rhombohedral F12 Ni3 Zn2 in R-3, rhombohedral / r2SCAN+U (remark: the magnetic order is undecided) / maximum local moment m_max: 1.74 Bohr magnetons / saturation magnetization: 0.24 T / energy by which FM order is favored over the best competing order: 0.0 meV per magnetic atom
cubic Ba1 Mn1 Na1 O6 Ru1 in F-43m, cubic / r2SCAN meta-GGA / maximum local moment m_max: 2.36 Bohr magnetons / saturation magnetization: 0.01 T / spin polarization ratio at the Fermi energy (absolute value): 53 %